Task: estimate the HSE06+D3 result for monoclinic SnH$_{4}$ in #15 (remark: doubtful: two programs disagree under rVV10).
Answer: volume of the unit cell 331.6 Å³ and number of atoms in the cell 20

Task: estimate the r²SCAN result for MnRuGa6 in Cmmm.
Answer: volume of the unit cell (32 atoms) 544.3 Å³

Task: estimate the PBEsol result for chalcopyrite AgGaSe$_{2}$ in #122.
Answer: volume of the unit cell 388.8 Å³, number of formula units Z 4 and volume per atom 24.30 Å³

Q: What does MACE-MPA-0 (machine-learned potential) give for trigonal Mo$_{2}$Fe$_{2}$NiSi$_{4}$ in #156?
A: The volume of the unit cell is 125.2 Å³, the number of atoms in the cell is 9 and the volume per atom is 13.92 Å³.